First-principles data

Within DFT (PBEsol), La<sub>3</sub>O (space group P6<sub>3</sub>22) is found to have a softest optical mode frequency at q = 0 (negative if unstable) of 38.95 cm⁻¹.